Simulation summary

Formula & Symmetry & Functional & Result \\
\hline
KAg$_{3}$HgC$_{6}$N$_{6}$ & P312 & HSE06 & unit cell volume 371.2 Å³; number of formula units Z 1 \\
Cu(HSeO3)2 & P21/c & r2SCAN+rVV10 & volume of the unit cell (22 atoms) 267.3 Å³ \\
RuIrAgTi & P3m1 & r2SCAN & unit-cell volume 60.84 Å³; number of atoms in the cell 4; volume per atom 15.21 Å³ \\
SnCl$_{3}$F$_{3}$Si & C2/m & r2SCAN+D3(BJ) & unit cell volume (32 atoms) 752.0 Å³ \\
rutile niobium(IV) oxide & - & SevenNet-0 (machine-learned potential) & unit-cell volume 73.30 Å³; number of formula units Z 2; volume per atom 12.22 Å³ \\
LaTa2Ir2 & I4/mmm & PET-MAD-S 1.6 (machine-learned potential) & cell volume (10 atoms) 211.8 Å³; volume per atom 21.18 Å³ \\
Sr$_{3}$CoNbO$_{7}$ & Aea2 & r2SCAN & volume of the conventional unit cell (48 atoms) 647.0 Å³ \\
Fe (elemental iron) & Im$\bar{3}$m & LDA & unit-cell volume 20.83 Å³; number of atoms in the cell 2 \\